Simulation summary

r2SCAN meta-GGA predicts that β-Ga2O3(001) contacted by Hf2Cu has an interface energy of -4.26 J/m².
r2SCAN meta-GGA predicts that VIr3 on BAs(001) has an interface energy of 1.66 J/m².
r2SCAN meta-GGA gives NiGa on GaN(0001) an interface energy of 1.19 J/m².
r2SCAN meta-GGA gives AlGaN2(000-1) contacted by NbH2 an interface energy of -0.32 J/m².
r2SCAN meta-GGA predicts that Ge(110) contacted by MoSi2 has an interface energy of 1.63 J/m².
r2SCAN meta-GGA predicts that 6H-SiC(000-1) contacted by Ca2N has an interface energy of 1.09 J/m².
r2SCAN meta-GGA gives Si(001) contacted by RhSi, with As segregated at the interface an interface energy of 1.28 J/m².
r2SCAN meta-GGA predicts that GaN(0001) contacted by MgAu has an interface energy of 1.25 J/m².